Formula & Space group & Theory & Result \\
\hline
antiperovskite La3InO & Pm-3m & GGA-PBEsol & unit cell volume 125.8 Å³; number of formula units Z 1; volume per atom 25.16 Å³ \\
orthorhombic RbCuZrS$_3$ & Cmcm & r²SCAN & unit cell volume (Z = 4) 548.4 Å³; volume per atom 22.85 Å³ \\